DFT results

compound & symmetry & method & remark & result \\
\hline
Be4B6O13 & P3 & hybrid DFT (HSE06) & - & magnetic moment 0.00 μB per formula unit \\
RbNiSnO4 & P21/m & DFT (r2SCAN) & - & total magnetic moment per formula unit 1.00 μB \\
La4Mn3FeSi4 & Pmm2 & DFT-PBEsol & another spin order may be lower & magnetic moment per formula unit 5.23 μB \\
RbTiCdAs2 & Ibca & DFT (r2SCAN) & - & magnetic moment 0.00 μB/formula unit \\
wurtzite MgSe & P63mc & DFT (r2SCAN) & - & total magnetic moment per formula unit 0.00 μB \\
MnRhNiSn & F-43m & DFT-PBE & - & total spin moment per formula unit 4.27 μB \\
FeV(PO4)2F2 & P-1 & r2SCAN+U & - & net moment per formula unit 0.00 μB \\
Hf2ZnC & Cmcm & DFT (r2SCAN) & - & total spin moment 0.00 μB/formula unit \\
VCrIr6 & P4/mmm & OFR2 & another spin order may be lower & magnetic moment per formula unit 1.51 μB \\
Ba4PtHg3 & Im-3m & DFT-PBEsol & - & net magnetic moment per formula unit 0.00 μB \\
YCrO4 & I41/amd & hybrid DFT (HSE06) & - & net moment 1.00 μB per formula unit \\
SrSO4 & Cmcm & r2SCAN+rVV10 & - & magnetic moment 0.00 μB per formula unit \\